formula, symmetry, functional, remark, magnetic moment [μB/formula unit]
Ti3Mn2Ag, P4/mmm, r2SCAN, -, 0.00
DyTlSe2, R-3m, PBEsol+SOC, other calculations of this phase find no net moment, 4.82